Calculated properties

compound  space group  system  functional  remark  result
amorphous aluminum-silicon-oxygen (25 at.% Al, 12.5 at.% Si and 62.5 at.% O)  -  holes trapped by the film itself  hybrid DFT (HSE06)  this method failed its lab check; a learned potential made the glass; HSE06 spreads holes too much in silica  standard deviation of the (+2/+1) charge transition level above the VBM across sites 0.51 eV; standard deviation of the (+1/0) charge transition level above the VBM across sites 0.25 eV; standard deviation of the (+2/0) charge transition level above the VBM across sites 0.36 eV
KLaTc2O6  Pmn21  -  hybrid DFT (HSE06)  -  site magnetic moment (max.) 1.58 Bohr magnetons; spontaneous magnetization 0.00 T; magnetic energy difference ΔE = E_other − E_FM (lowest-energy other order) -275 meV per magnetic atom
Cs2CuCdBr6  I4/mmm  -  r²SCAN+rVV10  -  E_above_hull 27 meV atom⁻¹; cohesive energy (E_coh) 2.87 eV/atom; density ρ 4.87 g/cc
C13H20O2  Cc  -  r²SCAN+rVV10 shifted to the HSE06 gap  -  refractive index in the long-wavelength limit 1.61; high-frequency dielectric constant 2.58; n(589 nm) 1.62; long-wavelength refractive-index anisotropy 0.074; double refraction for 589 nm light 0.084; Abbe number V_d 52
Ba2Ca2BiSbO  I4mm  -  r²SCAN+rVV10  -  m_n* parallel to the (001) plane 0.14 m_e; electron effective mass along the c axis 1.2 m_e
Y10Sn3As3  P-62m  -  DFT (r2SCAN)  -  real part of the dielectric constant at a wavelength of 633 nm 5.3; imaginary part of the relative permittivity at 633 nm 16
Tl3VF6  R-3m  -  r²SCAN+U  -  E_above_hull 3 meV atom⁻¹; density ρ 6.68 g/cc; ΔH_f (incl. SOC) -2.408 eV/atom
Y4Co3Pt  P4/mmm  -  PBEsol+SOC  -  near-Fermi-level density of states (DOS, window half-width ≈ 0.2 eV) 0.514 states/eV per atom; largest on-site spin moment 0.715 Bohr magnetons; magnitude of the largest atomic orbital magnetic moment 0.053 Bohr magnetons